Calculations on monoclinic Hf2Mo4Ga3C3 in #15 with r2SCAN yield a mean Hf Bader volume of 13.4 Å³, a mean Mo Bader volume of 14.1 Å³, a mean Ga Bader volume of 18.0 Å³ and a mean C Bader volume of 10.3 Å³. Calculations on the Mössbauer hyperfine parameters of 189Os in rhombohedral Tl2PbOsO6 in #148 with r2SCAN yield an Os IS (vs. 189Ir source) of -2.19 mm/s. With r2SCAN, we obtain for Ta5Mo4Mn in P4/mmm a plasma energy ħω_p of 6.59 eV, a square root of the mean-square Fermi velocity of 7.44 ×10⁵ m/s, a ρ·λ of 8.81 ×10⁻¹⁶ Ω m², a minimum plasma frequency of 5.62 eV, an ωp,max of 7.03 eV and a resistivity × MFP along the best axis of 7.79 ×10⁻¹⁶ Ω m². Calculations on orthorhombic Sr(VO)2(AsO4)2 in #19 with r2SCAN+U yield a principal EFG component Vzz at the Sr site of 10.3 ×10²¹ V/m², an EFG asymmetry parameter η at the Sr site of 0.25, a modulus of the strontium nuclear quadrupole coupling e²Qq/h of 75.9 MHz and a highest NQR transition frequency for Sr of 12.6 MHz. With r2SCAN, we obtain for MgHgCd2Se4 in I-42m a Kurtz–Perry effective second-harmonic generation coefficient dKP of 32.4 pm/V, a maximum SHG coefficient d for parallel pump and harmonic polarizations of 44.2 pm/V and a Miller's ratio of 0.195 pm/V. Calculations on tetragonal Li2Mg2PdAuGa2 in #115 with r2SCAN yield a real relative permittivity (n² − k²) at 633 nm of -9.4 and an Im(ε) at 633 nm of 2.5. Calculations on orthorhombic Sr3Mg4Ga4 in #71 with r2SCAN yield a spectral width of the indefinite-permittivity range of 0.00 eV and a mean imaginary part of the interband dielectric function from 800 to 2500 nm of 27. With r2SCAN, we obtain for monoclinic FeHf4S8 in #12 a computed band gap with SOC of 0.00 eV. With r2SCAN+rVV10, we obtain for Pm-3m ScPd3(110) on Fm-3m SrF2(110) a minimum atom–atom distance between film and substrate of 2.25 Å and an interface dipole potential of 2.34 eV. With r2SCAN+rVV10, we obtain for triclinic OsTe2Cl12 in #2 an electron effective mass of 19.00 m_e. With SevenNet-l3i5+D3(BJ) (machine-learned potential), we obtain for monoclinic CuAlSSe in #9 (ordered, space group P1, 67% unlike pairs) an energy relative to the ordered I212121 structure of -4.611 meV/atom. With r2SCAN, we obtain for Mg4LaY in F-43m (-4.5% biaxial strain in the (110) plane, other dimensions held) a lowest zone-centre optic mode frequency (negative when imaginary) of 78.70 cm-1. With r2SCAN+rVV10, we obtain for polar orthorhombic hafnia-type HfO2(100) covered by Cr(110) (remark: this method failed a lab check: a work of adhesion's change between two substrates) an interface separation energy of 2.25 J/m², a metal–substrate work of adhesion Wa (not exceeding 2σ_metal) of 2.25 J/m² and a contact angle of 106 degrees. Calculations on monoclinic RbEr(SeO3)Cl2 in #14 with r2SCAN yield a K0 of 30 GPa. Calculations on tetragonal SrGdCrO4 in #107 with r2SCAN+U yield a m*_DOS (electrons) of 1.5 m_e, a Nc at 300 K of 4.5e+19 cm^-3, an energy distance to the next-lowest conduction band with the same spin orientation of 0.19 eV, a mh* of 3.4 m_e, a m*_DOS,h of 6.2 m_e and an effective density of states for holes at T = 300 K of 3.9e+20 cm^-3. Calculations on cubic V13O16 in #217 with r2SCAN yield a cell volume per atom of 10.2 Å³ per atom. With r2SCAN+rVV10, we obtain for BaPtS2 in Cmcm an elastic tensor component C44 of 12.9 GPa, an elastic tensor component C55 of 4.2 GPa and an elastic tensor component C66 of 31.5 GPa. Calculations on monoclinic SiAs in #12 with optB86b-vdW yield a cell volume per atom of 22.7 Å³ per atom. With HSE06, we obtain for gallium-site cadmium (Cd(Ga)) in hexagonal SrPtGa in #194 (on 1 of 8 sublattice sites) a substitutional energy of 0.66 eV. With r2SCAN, we obtain for rhombohedral Rb2Zr3OF12 in #166 a shear modulus μ of 35.8 GPa, a modulus of elasticity in tension of 90.4 GPa, a transverse contraction ratio of 0.26, a theoretical density of 4.43 g cm⁻³, a bulk modulus B of 57.1 GPa and a Ranganathan–Ostoja-Starzewski anisotropy index of 1.2. Calculations on Cr23C6-type Mo2Co21B6 with r2SCAN yield a theoretical density of 8.81 g cm⁻³, a formation energy with respect to competing phases of 31 meV/atom, an energy of cohesion of 5.22 eV/atom and a density of states at the Fermi level of 0.76 per eV per atom. With HSE06, we obtain for C12H6N4O2Zn in Pc a high-frequency dielectric constant of 3.20, a real part of the refractive index of 1.79, a n_max − n_min of 0.540, an optical reflectivity at photon energies below Eg of 0.080 and an electronic polarizability volume of 26.2 Å³ per formula unit. With r2SCAN, we obtain for orthorhombic RbIn(SeO3)2 in #62 a rubidium 4p occupation number per atom of 6.0, a mean energy of the filled rubidium 4p states measured from the valence band edge of -8.32 eV, an indium 5s occupation number per atom of 0.5, a mean energy of the filled indium 5s states measured from the valence band edge of -5.52 eV, an indium 5p occupation number per atom of 0.8 and a mean energy of the filled indium 5p states measured from the valence band edge of -4.12 eV. With r2SCAN, we obtain for trigonal CaGaSnH in #156 an energy separation ΔE to the next valence band of 0.00 eV.